When PtCuO2 (P2/m) (using the PtAgO2 cell parameters) is calculated with GGA-PBEsol, the bulk modulus B_0 is 77 GPa.
We ran r2SCAN meta-GGA on TiAg7Cd3Al3B4 (P3m1) and found that its bulk modulus B_0 is 111 GPa.
We ran r²SCAN+rVV10 on protactinium diantimonide (P4/nmm) and found that its bulk modulus B_0 is 84 GPa.
We ran r²SCAN+rVV10 on La5IrS4 (I4/m) and found that its bulk modulus B_0 is 77 GPa.
When Mg2Sn2As3P (C2) is calculated with r2SCAN meta-GGA, the bulk modulus B_0 is 56 GPa.
We ran r2SCAN meta-GGA on rutile tin(IV) oxide (P42/mnm) and found that its bulk modulus B_0 is 208 GPa. In the lab, it shows a bulk modulus of 212.3 GPa (cassiterite (rutile structure), 298 K, adiabatic).
When Ba2Pt2Zn (Immm) is calculated with GGA-PBEsol, the bulk modulus B_0 is 61 GPa.
We ran r2SCAN meta-GGA on NiPt3Si4 (P21/m) and found that its bulk modulus B_0 is 189 GPa.
When BaNiF5 (P212121) is calculated with r²SCAN+U, the bulk modulus B_0 is 55 GPa.
When Cu5Ge2 (Cmcm) is calculated with r2SCAN meta-GGA, the bulk modulus B_0 is 127 GPa.
We ran r2SCAN meta-GGA on Ba3Al2N4 (Pnna) and found that its bulk modulus B_0 is 84 GPa.
We ran GGA-PBEsol on Sc5GeSe3S2 (Cm) and found that its bulk modulus B_0 is 77 GPa.
We ran r2SCAN meta-GGA on UGa3 (Pm-3m) and found that its bulk modulus B_0 is 92 GPa. When it is measured, the bulk modulus is 99 GPa (AuCu3 type).
We ran r2SCAN meta-GGA on SrFe2Al9 (P6/mmm) and found that its bulk modulus B_0 is 81 GPa.
When CaBi7Ti6O24 (P1) is calculated with r2SCAN meta-GGA, the bulk modulus B_0 is 88 GPa.
We ran r²SCAN+U on K3MnO3 (P21/c) and found that its bulk modulus B_0 is 42 GPa.
When SrPbSO6 (P312) is calculated with GGA-PBEsol, the bulk modulus B_0 is 98 GPa.
We ran r2SCAN meta-GGA on CaAlGeF (P4/nmm) and found that its bulk modulus B_0 is 64 GPa.
When Zr3TeSe2 (R32) is calculated with PET-OMAD-S (machine-learned potential), the bulk modulus B_0 is 113 GPa.
We ran r2SCAN meta-GGA on Fe2Rh3Si (C2/m) and found that its bulk modulus B_0 is 231 GPa.
When AuMg5Ga4 (R-3m) is calculated with PET-MAD-S 1.6 (machine-learned potential), the bulk modulus B_0 is 55 GPa.
When K2PdP2 (Cmcm) is calculated with r²SCAN+rVV10, the bulk modulus B_0 is 28 GPa.
We ran PET-OMat-S (machine-learned potential) on copper germanium sulphide (P31m) and found that its bulk modulus B_0 is 67 GPa.
We ran r2SCAN meta-GGA on CaTm3Mn4Si4 (P4mm) and found that its bulk modulus B_0 is 80 GPa.
We ran GGA-PBEsol on Bi2SO6 (C2/c) and found that its bulk modulus B_0 is 107 GPa.
When Ti2NbBi (P42/mmc) is calculated with r²SCAN+rVV10, the bulk modulus B_0 is 131 GPa.
When Ba2LaReO6 (Fm-3m) is calculated with r2SCAN meta-GGA, the bulk modulus B_0 is 138 GPa.
We ran r2SCAN meta-GGA on NbV2B6 (P6/mmm) and found that its bulk modulus B_0 is 295 GPa.
We ran GGA-PBEsol on Ca2HfTaSb4 (P2/m) and found that its bulk modulus B_0 is 65 GPa.
We ran PET-OMat-S (machine-learned potential) on Ta2Ir5Rh (Amm2) and found that its bulk modulus B_0 is 326 GPa.
When hexagonal trirubidium antimonide is calculated with r²SCAN+rVV10, the bulk modulus B_0 is 12 GPa.
We ran r2SCAN meta-GGA on caesium selenite (P-3m1) and found that its bulk modulus B_0 is 22 GPa.